DFT results

RbSrPd4 in F-43m, interstitial H; r²SCAN; interstitial hydrogen binding energy 0.61 eV; volume occupied by a single inserted H atom 7.5 Å³; total magnetic moment of the cell with one extra H atom relative to the pristine cell 0.00 μ_B
ruthenium boride (Ru2B3) in P6_3/mmc, no. 194, H_{i}; r²SCAN; interstitial hydrogen binding energy -1.30 eV; volume occupied by a single inserted H atom 3.5 Å³; total magnetic moment of the cell with one extra H atom relative to the pristine cell 0.00 μ_B
titanium tantalum boride (TiTa2B6) in P6/mmm, no. 191, H_{i}; r²SCAN; interstitial hydrogen binding energy -2.43 eV; volume occupied by a single inserted H atom 2.6 Å³; total magnetic moment of the cell with one extra H atom relative to the pristine cell 0.00 μ_B
Tb2ThAl6 intermetallic in P-3m1, no. 164, H_{i}; r²SCAN (remark: 4f moments left out); interstitial hydrogen binding energy -0.23 eV; volume occupied by a single inserted H atom 3.6 Å³; total magnetic moment of the cell with one extra H atom relative to the pristine cell 0.00 μ_B
MnAl6 in Cmcm, interstitial H; r²SCAN; interstitial hydrogen binding energy -0.30 eV; volume occupied by a single inserted H atom -0.5 Å³; total magnetic moment of the cell with one extra H atom relative to the pristine cell 0.24 μ_B
LiCo2Si2 in I4/mmm, interstitial H; r²SCAN; interstitial hydrogen binding energy -0.20 eV; volume occupied by a single inserted H atom 1.5 Å³; total magnetic moment of the cell with one extra H atom relative to the pristine cell 0.00 μ_B